Simulation summary

Task: estimate the RPBE result for cubic Sr$_{2}$GaSbO$_{6}$ [Fm-3m].
Answer: unit cell volume 530.5 Å³ and number of formula units Z 4

Task: estimate the vdW-DF-cx result for rhombohedral Ga$_{4}$PbSi [R3m].
Answer: unit cell volume (hexagonal axes) 391.1 Å³, number of formula units Z 3 and volume per atom 21.73 Å³

Task: estimate the SevenNet-0 (machine-learned potential) result for IrCo3Si4 [R3].
Answer: unit cell volume (hexagonal axes, 24 atoms) 280.1 Å³ and volume per atom 11.67 Å³

Q: What does r2SCAN+D3 give for hexagonal La$_{5}$Ge$_{3}$ [P6$_{3}$/mcm]?
A: The unit cell volume is 481.9 Å³ and the number of atoms in the cell is 16.